Calculated properties

Formula; Symmetry; Functional; Remark; Result
ErInO3; Ibca; DFT-HSE06; 4f levels left out; "calculated E_g^dir 3.62 eV; calculated E_g (with SOC) 3.62 eV"
tetragonal InSnMoO6 (indium tin molybdenum oxide); P42nm, No. 102; r2SCAN+U shifted to the HSE06 gap; -; "n(0) 2.28; high-frequency relative permittivity 5.18; n at 589 nm 2.41; long-wavelength refractive-index anisotropy 0.090; birefringence Δn at 589 nm 0.097; photon energy at which the direct absorption coefficient reaches 1 μm⁻¹ 3.18 eV"
tetragonal YCuTe2 (yttrium copper telluride); P-421m, No. 113; r2SCAN+rVV10; -; "shortest Cu–Te distance 2.77 Å; shortest Y–Te distance 2.93 Å"
AuAl2(111)/MoSSe monolayer (S side down); -; r2SCAN+rVV10; -; "work of separation without relaxation 0.739 J/m2; vertical separation d_z at the interface 2.402 Å; WF of the contact 4.464 eV"